Simulation summary

## La2Pt4AgGe3 [P-4m2]
DFT-r2SCAN results
nearest-neighbour bond length d(Pt–Ge): 2.42 Å
nearest-neighbour bond length d(Pt–Ag): 2.64 Å
nearest-neighbour bond length d(La–Pt): 3.28 Å

## Sn(SeO3)2 [#205], 119Sn Mössbauer effect
DFT-r2SCAN results
Sn Mössbauer isomer shift with respect to CaSnO3 or SnO2: 0.00 mm/s
Sn quadrupole splitting: -0.08 mm/s
tin electric field gradient (V_zz): 1.02 ×10²¹ V/m²
EFG asymmetry parameter η at the Sn site: 0.00

## Sc2BiSe [R-3m], (0001) surface, ending in half a plane of Se over Sc
DFT-r2SCAN results
E_vac − E_F: 4.19 eV

## AgC4N3 [#46]
r2SCAN+rVV10 results
net spin moment: 0.00 μB per atom

## Pd5InSi [#123]
DFT-r2SCAN results
indium electric field gradient (V_zz): -1.08 ×10²¹ V/m²
EFG asymmetry parameter η at the In site: 0.00
unsigned quadrupole coupling constant (QCC) of In: 20.2 MHz
In NQR frequency ν_NQR (highest line): 3.36 MHz
silicon electric field gradient (V_zz): -0.24 ×10²¹ V/m²
EFG asymmetry parameter η at the Si site: 0.00

## ScNbCo2Sb2 [#31]
DFT-r2SCAN results
calculated direct band gap: 1.02 eV
calculated band gap with SOC: 0.93 eV

## KYbBr3 [Pm-3m], +0.75% biaxial strain in the (111) plane
DFT-PBEsol results
cell volume per atom: 34.4 A^3/atom

## YNb3(PO4)6 [#146]
DFT-r2SCAN results
frequency of the strongest IR mode: 918 cm⁻¹
intensity of the strongest IR band: 10665 km/mol
ΣI_IR: 52818 km/mol
max. polar LO freq.: 1285 cm⁻¹

## MoNi2Pt6 [#12]
DFT-r2SCAN results
Drude plasma frequency: 3.41 eV
RMS Fermi velocity: 2.69 ×10⁵ m/s
ρ·λ: 12.8 ×10⁻¹⁶ Ω m²
smallest intraband plasma frequency: 3.13 eV
largest principal plasma frequency: 3.67 eV
product of resistivity and electron mean free path along the most favourable axis: 10.7 ×10⁻¹⁶ Ω m²

## Fe62Co28Zr10 metallic glass
DFT-r2SCAN results
remark: a learned potential made the glass; some cells are partly ordered
phonon heat capacity C_v(100 K) in the harmonic approximation: 0.233 J g⁻¹ K⁻¹
phonon heat capacity C_v(150 K) in the harmonic approximation: 0.311 J g⁻¹ K⁻¹
phonon heat capacity C_v(200 K) in the harmonic approximation: 0.350 J g⁻¹ K⁻¹
phonon heat capacity C_v(250 K) in the harmonic approximation: 0.371 J g⁻¹ K⁻¹
phonon heat capacity C_v(300 K) in the harmonic approximation: 0.383 J g⁻¹ K⁻¹
phonon heat capacity C_v(400 K) in the harmonic approximation: 0.396 J g⁻¹ K⁻¹

## LaHg2 [#191]
DFT-r2SCAN results
magnetization: 0.034 T
degree of spin polarisation at the Fermi energy: 24 %

## SrCaMnTe3 [#63]
r2SCAN+rVV10 results
formation energy relative to the convex hull: 44 meV/atom
cohesive energy: 3.99 eV atom⁻¹
ρ: 4.92 g/cm3
formation energy with SOC: -1.459 eV atom⁻¹